r2SCAN+rVV10 gives Pu$_{3}$URb$_{3}$S$_{8}$ [R$\bar{3}$m, no. 166] an E$_{f}$ of -1.92 eV atom⁻¹. DFT-r2SCAN gives cubic Nb6GaSn [Pm-3, No. 200] an E$_{f}$ of -0.21 eV atom⁻¹. DFT-r2SCAN predicts that Zn$_{2}$Au$_{3}$Y$_{2}$ [Cmcm, no. 63] has an E$_{f}$ of -0.70 eV atom⁻¹. DFT-PBEsol gives tristrontium dibismuthide (Sr$_{3}$Bi$_{2}$) [R$\bar{3}$c, no. 167] an E$_{f}$ of -0.83 eV atom⁻¹. DFT-r2SCAN predicts that BaGaSn [P63/mmc] has an E$_{f}$ of -0.67 eV atom⁻¹. DFT-r2SCAN gives LaHfSn [P4/nmm] an E$_{f}$ of -0.58 eV atom⁻¹. DFT-PBEsol predicts that Y4Pb5Ge [C2/m] has an E$_{f}$ of -0.48 eV atom⁻¹. MS0 gives GaSc$_{3}$N [Pm$\bar{3}$m, no. 221] an E$_{f}$ of -1.19 eV atom⁻¹. rev-vdW-DF2 gives PtSnZrS$_{6}$ [P$\bar{3}$1c, no. 163] an E$_{f}$ of -0.82 eV atom⁻¹. DFT-r2SCAN predicts that Cr$_{4}$MgSe$_{8}$ [F$\bar{4}$3m, no. 216] has an E$_{f}$ of -0.83 eV atom⁻¹. rVV10 predicts that C4H5BrAtN3 [P-1] has an E$_{f}$ of -0.14 eV atom⁻¹. DFT-r2SCAN predicts that Ni3Cu [P4/mmm] has an E$_{f}$ of 0.03 eV atom⁻¹.